First-principles data

At the r2SCAN+rVV10 level, C10H14Cl2N10O [P2/c] shows a 2p-projected electron count per C site in the occupied bands of 2.3, a VBM-referenced center of mass of the occupied C 2p partial DOS of -5.79 eV, a 1s-projected electron count per H site in the occupied bands of 0.5, a VBM-referenced center of mass of the occupied H 1s partial DOS of -7.15 eV, a 2p-projected electron count per O site in the occupied bands of 5.0 and a VBM-referenced center of mass of the occupied O 2p partial DOS of -4.35 eV.
At the DFT-HSE06 level, AlN2Sc [R-3m] (-2.4% uniaxial strain along [11-20]) shows a calculated minimum direct band gap of 3.811 eV.
At the DFT-r2SCAN level, Ag3Sr2 [Immm] shows a reflectivity (450 nm) of 62 %, a reflectivity (550 nm) of 64 %, a reflectivity (633 nm) of 67 % and a reflectivity (650 nm) of 67 %.
According to DFT-r2SCAN, Al6Ge4PtY2 [R-3m] (remark: metallic, and in good metals electrons carry most of the heat) has a K/μ of 1.65, a longitudinal speed of sound of 5.51 km s⁻¹, a shear wave velocity of 3.19 km s⁻¹, a mean sound velocity v_m of 3.54 km s⁻¹, a Debye characteristic temperature of 388 K and an amorphous limit of the lattice thermal conductivity of 0.90 W/(m K).
According to DFT-PBEsol, AlBInP3 [Cm] (-1.2% uniaxial strain along [010]) has an atomic volume of 18.3 Å3/atom.
According to DFT-HSE06, Au on Y's site in amorphous Y2O3 (remark: this method missed its lab check; a learned potential made the glass) has a SD of vertical charge transition level from E_VBM across defect sites (q: 0 → -1) of 0.25 eV, a SD of vertical charge transition level from E_VBM across defect sites (q: -1 → 0) of 0.36 eV, a SD of vertical charge transition level from E_VBM across defect sites (q: -1 → -2) of 0.39 eV and a SD of vertical charge transition level from E_VBM across defect sites (q: -2 → -1) of 0.21 eV.
According to PBEsol+DMFT, La2GaCoO6 [R-3] (on the lattice of La2InGaO6) has a largest long-lived d-shell local moment in the paramagnetic state of 3.748 μ_B and an instantaneous d-shell moment (maximum over sites) of 3.778 μ_B.
At the DFT-r2SCAN level, the N16YZr11(100) surface [Pm] shows a surface energy per unit area of 1.68 J m-2.